formula; space group; system; experiment; functional; remark; result
CoHf2In; P4/mmm; -; -; DFT (PBEsol); -; "density 12.20 g/cm³; energy above competing phases 89 meV/atom; states at Fermi level 1.06 per eV per atom"
AlBRb2S4; Fddd; -; -; r²SCAN+rVV10; -; "field gradient Vzz (Rb) 5.07 ×10²¹ V/m²; field gradient's asymmetry (Rb) 0.44; quadrupole coupling size (Rb) 16.4 MHz; highest NQR line (Rb) 8.45 MHz; field gradient Vzz (Al) -0.84 ×10²¹ V/m²; field gradient's asymmetry (Al) 0.27"
LaNi2P2; I4/mmm; at 6 GPa; -; DFT (PBEsol); without LO-TO splitting; highest zone-center phonon 351 cm⁻¹
LaMn2V; P4/nmm; -; -; r2SCAN meta-GGA; -; "density 6.32 g/cm³; energy above competing phases 39 meV/atom; cohesive energy 3.85 eV/atom; states at Fermi level 0.69 per eV per atom"
Hf4S8Sr; C2/m; -; -; r²SCAN+rVV10; -; "interband ε2 (0.5 eV) 1.8; interband ε2 (0.75 eV) 0.62; interband ε2 (1 eV) 0.38; interband ε2 (1.25 eV) 0.25; interband ε2 (1.5 eV) 0.11; interband ε2 (2 eV) 0.10"
AsNi2; Cmc21; -; -; r2SCAN meta-GGA; -; "states at the Fermi level per eV per atom of its element (Ni 3d) 0.34; states at the Fermi level per eV per atom of its element (As 4s) 0.038; states at the Fermi level per eV per atom of its element (As 4p) 0.22"
Hf4Ru5Zr; P4/mmm; -; -; r2SCAN meta-GGA; -; "unscreened plasma energy of free electrons 4.19 eV; least unscreened plasma energy over polarisations 3.98 eV; lowest plasmon 12.77 eV; sunlight absorbed by an opaque piece 47 %; daylight through a 10 nm film 21 %; width of hyperbolic range 0.00 eV"
Ag2Ga2Zn7; C2/m; -; -; r2SCAN meta-GGA; -; "field gradient Vzz (Ag) 1.98 ×10²¹ V/m²; field gradient's asymmetry (Ag) 0.18; field gradient Vzz (Ga) 3.83 ×10²¹ V/m²; field gradient's asymmetry (Ga) 0.24; quadrupole coupling size (Ga) 15.8 MHz; highest NQR line (Ga) 7.99 MHz"
Ni3O4; Cmmm; -; -; r²SCAN+U; -; "elastic constant (C44) 88.0 GPa; elastic constant (C55) 87.7 GPa; elastic constant (C66) 91.4 GPa"
interface between Pd(001) and X1 oxyorthosilicate-type La2SiO5(100); -; -; -; r²SCAN+rVV10; this method failed a lab check: a work of adhesion's change between two substrates; "work of separation 1.20 J/m²; work of adhesion (at most twice the metal's surface energy) 1.20 J/m²; contact angle 115 degrees"
MgO; P63/mmc; -; "MgO (Fm-3m): Young's modulus = 294.7 GPa (ceramic, 298 K, density 3.506 g/cm3); MgO (cubic, Fm-3m): shear modulus = 128 GPa (polycrystal, 293 K)"; r2SCAN meta-GGA; -; "shear modulus 128 GPa; Young's modulus 305 GPa"
CuO8W2Y; P-1; -; -; r²SCAN + spin-orbit coupling; The undoped crystal's own electrons and holes change the coefficient by 10 μV/K or more up to 10¹⁸ per cm³ at 900 K, and the second set's often at heavier doping and lower temperature too. Those values hang on the gap, and on giving electrons and holes the same relaxation time. r2SCAN usually makes a gap too narrow. HSE06 gives these bands a gap of 2.35 eV; "undoped carriers of each sign (600 K) 1.9e+15 per cm³; undoped carriers of each sign (900 K) 2.5e+17 per cm³"
CTaW; P3m1; -; -; r2SCAN meta-GGA; -; bulk modulus 300 GPa
SrCoO2F; P21/m; no spin; -; r²SCAN+U; -; density 4.93 g/cm³
GdO9Ta3; Pnma; -; -; r2SCAN meta-GGA; -; "energy above hull 10 meV/atom; cohesive energy 7.40 eV/atom; density 9.14 g/cm³; formation energy with spin-orbit coupling -3.280 eV/atom"
Br12NSc7; R-3; -; -; r²SCAN+rVV10; -; bulk modulus 32 GPa
ZnS; P3m1; at 300 K; -; r2SCAN meta-GGA; -; "median free path (heat carriers) 300 nm; median speed (heat carriers) 2.5 km/s; median lifetime (heat carriers) 98 ps"
Cs3As5O9; P31m; -; -; r2SCAN meta-GGA; -; "mean Bader basin volume (Cs) 38.2 Å³; mean Bader basin volume (As) 20.0 Å³; mean Bader basin volume (O) 17.6 Å³"
GeSi2; Amm2; Ga on the Ge site (next to 1 Ge and 3 Si), substitution level 1/12; -; r2SCAN meta-GGA; -; "lattice constant a 12.96 Å; lattice constant b 3.844 Å; lattice constant c 10.87 Å; mean distance from the doped site to its 4 nearest neighbours 2.401 Å; change in volume per atom -0.032 %"
Ti5VZn2; I4/mmm; -; -; r2SCAN meta-GGA; -; formation energy -0.09 eV per atom
InGaN2; I-42d; Ga on In's site, in equilibrium with the phases into which the crystal would decompose; -; r²SCAN with HSE06 band edges; -; formation energy with Fermi level in mid gap 0.17 eV
GaLiSi; F-43m; calculated at 300 K; -; r2SCAN meta-GGA; -; "lattice thermal conductivity 11 W/(m K); isotopically pure lattice thermal conductivity 12 W/(m K); lattice thermal conductivity in 100 nm grains 6.4 W/(m K); lattice thermal diffusivity 5.2 mm²/s; isochoric heat capacity 2.19 MJ/(m³ K); heat capacity weighted anharmonic linewidth percent of frequency 1.4"
Cl6PbTh; R-3; -; -; HSE06 hybrid DFT; -; "calculated least direct gap 5.13 eV; calculated band gap with spin-orbit coupling 4.36 eV; calculated least direct gap with spin-orbit coupling 4.42 eV"
Al2S4Zn; P-42m; -; Al2S4Zn (wurtzite, P63mc): density = 2.63 g/cm³ (prepared at 1100 C, pycnometry); r2SCAN meta-GGA; -; "shear modulus 34.3 GPa; Young's modulus 86.3 GPa; Poisson ratio 0.26; density 2.85 g/cm³; hydrostatic bulk modulus 59.0 GPa; universal anisotropy index 1.1"